Calculated properties

- Zn4CdS2Te3 (Cm): PBEsol unit cell volume (20 atoms) 505.7 Å³
- orthorhombic ZnSiN2 (Pna21): PBEsol unit cell volume 164.1 Å³, number of atoms in the cell 16